crystal; symmetry; case; functional; remark; result
chalcopyrite magnesium silicon arsenide; -; temperature: 300; r2SCAN+rVV10; -; "lattice thermal conductivity in its best direction at 300 K by the Boltzmann equation in r2SCAN 19.88 W/(m K); mean lattice thermal conductivity with one isotope of each element at 300 K by the Boltzmann equation in r2SCAN 19.95 W/(m K); share of the heat-carrying phonons' scattering that is by four-phonon collisions at 300 K by the Boltzmann equation in r2SCAN 10.9 %; free path beyond which half of the heat is carried at 300 K by the Boltzmann equation in r2SCAN 217.2 nm; lattice thermal conductivity along a at 300 K by the Boltzmann equation in r2SCAN 19.66 W/(m K); lattice thermal conductivity along b at 300 K by the Boltzmann equation in r2SCAN 19.66 W/(m K)"
CdGeAsP; I212121; -; r2SCAN+rVV10; -; lattice thermal conductivity in its best direction at 300 K by the Boltzmann equation in r2SCAN 8.73 W/(m K)
ZnSiSb2; I-42d; temperature: 300; r2SCAN+rVV10; -; "lattice thermal conductivity in its best direction at 300 K by the Boltzmann equation in r2SCAN 21.87 W/(m K); mean lattice thermal conductivity with one isotope of each element at 300 K by the Boltzmann equation in r2SCAN 22.00 W/(m K); share of the heat-carrying phonons' scattering that is by four-phonon collisions at 300 K by the Boltzmann equation in r2SCAN 14.7 %; free path beyond which half of the heat is carried at 300 K by the Boltzmann equation in r2SCAN 444.4 nm; lattice thermal conductivity along a at 300 K by the Boltzmann equation in r2SCAN 21.87 W/(m K); lattice thermal conductivity along b at 300 K by the Boltzmann equation in r2SCAN 21.87 W/(m K)"
Cu2FeInSe4; P-4m2; temperature: 300; r2SCAN meta-GGA; without scattering by spins; "lattice thermal conductivity in its best direction at 300 K by the Boltzmann equation in r2SCAN 6.97 W/(m K); mean lattice thermal conductivity with one isotope of each element at 300 K by the Boltzmann equation in r2SCAN 6.41 W/(m K); lattice thermal conductivity along a at 300 K by the Boltzmann equation in r2SCAN 6.97 W/(m K); lattice thermal conductivity along b at 300 K by the Boltzmann equation in r2SCAN 6.97 W/(m K); lattice thermal conductivity along c at 300 K by the Boltzmann equation in r2SCAN 5.15 W/(m K)"
Tl2InGaTe4; I-42m; temperature: 300; r2SCAN+rVV10; -; "lattice thermal conductivity in its best direction at 300 K by the Boltzmann equation in r2SCAN 0.86 W/(m K); mean lattice thermal conductivity with one isotope of each element at 300 K by the Boltzmann equation in r2SCAN 0.49 W/(m K); share of the heat-carrying phonons' scattering that is by four-phonon collisions at 300 K by the Boltzmann equation in r2SCAN 27.8 %; free path beyond which half of the heat is carried at 300 K by the Boltzmann equation in r2SCAN 3.7 nm; lattice thermal conductivity along a at 300 K by the Boltzmann equation in r2SCAN 0.30 W/(m K); lattice thermal conductivity along b at 300 K by the Boltzmann equation in r2SCAN 0.30 W/(m K)"
Mg2In2S5; P-3m1; -; r2SCAN+rVV10; -; lattice thermal conductivity in its best direction at 300 K by the Boltzmann equation in r2SCAN 7.93 W/(m K)
InTe (indium monotelluride); P63/mmc; -; r2SCAN+rVV10; -; lattice thermal conductivity in its best direction at 300 K by the Boltzmann equation in r2SCAN 7.73 W/(m K)